Calculated properties

crystal	space group	method	electron effective mass mn* (density of states) [m_0]	300 K effective density of conduction-band states NC [per cm³]	energy offset of the next same-spin conduction band [eV]	hole effective mass mh* [m_0]	m*_DOS,h [m_0]	effective density of states for holes at T = 300 K [per cm³]
ordered K1.5Na0.5OsO4	P-3m1, No. 164	DFT-r2SCAN	12	1e+21	0.00	13	12	1e+21